First-principles data

r2SCAN+rVV10 with HSE06 band edges gives a PtTeSe/PtSSe van der Waals heterostructure a barrier height for electrons going from PtSSe to PtTeSe of -0.546 eV. r2SCAN+rVV10 gives Sr4SbAsO [I4mm] a mean vibrational wavenumber of the Sr sublattice of 113 cm^-1, a mean vibrational wavenumber of the Sb sublattice of 95 cm^-1, a mean vibrational wavenumber of the As sublattice of 116 cm^-1 and a mean vibrational wavenumber of the O sublattice of 327 cm^-1.